Calculated properties

rhombohedral TlBiTe2 (thallium bismuth telluride) in R-3m, no. 166 was studied in HSE06 with spin-orbit coupling, where its HSE06 band gap reduction due to spin-orbit coupling equals 0.67 eV.